Simulation summary

Task: estimate the PET-OMat (a learned potential that was trained on PBE), at its own relaxed structure and not DFT's result for sodium metaborate (No. 167).
Answer: formation energy -2.26 eV per atom
Experimentally, it has a formation enthalpy of -1958.1 kJ/mol for Na2B2O4 (298 K).

Task: estimate the r2SCAN + SOC result for C5H6N4O (No. 4).
Answer: valence spin splitting 0.00 meV and conduction spin splitting 0.00 meV

Q: What does MS2 give for Heusler Co2TiGa?
A: The spin moment of Co is 1.11 μB.

Q: What does r2SCAN meta-GGA give for Ag2 Bi2 O2 S1 Se1 (No. 99)?
A: The gap slope with pressure is 14.7 meV/GPa, the calculated gap slope with log volume is -1.20 eV, the calculated least direct gap slope with log volume is -3.86 eV and the hydrostatic bulk modulus is 81.6 GPa.

Q: What does r2SCAN meta-GGA give for C3 Ga3 Ta4 Zr2 (No. 15)?
A: The electrons per atom (filled shells, Ga 4p) is 2.3, the band centre from the Fermi level (filled shells, Ga 4p) is -3.28 eV, the electrons per atom (filled shells, C 2p) is 3.2 and the band centre from the Fermi level (filled shells, C 2p) is -4.72 eV.

Q: What does r2SCAN meta-GGA give for B2 Co1 Nb2 Ru5 (No. 127)?
A: The mean Bader charge (Nb) is 1.38 e, the mean Bader charge (Co) is 0.24 e, the mean Bader charge (Ru) is -0.48 e and the mean Bader charge (B) is -0.29 e.

Q: What does r2SCAN meta-GGA give for Ge3 Si13(-211) surface (No. 1) (terminated by Ge2Si6 over GeSi7, from the bulk band edges)?
A: The surface electron affinity is 4.29 eV.

Task: estimate the r2SCAN meta-GGA result for Ba2 Pd3 Sn4 Zn1 (No. 115).
Answer: quadrupole coupling size (Zn) 2.99 MHz and highest NQR line (Zn) 0.897 MHz